Computed values

## LiCoGe in P4/nmm
DFT-r2SCAN results
spectral reflectance R(λ) at 450 nm: 42 %
spectral reflectance R(λ) at 550 nm: 53 %
spectral reflectance R(λ) at 633 nm: 56 %
spectral reflectance R(λ) at 650 nm: 57 %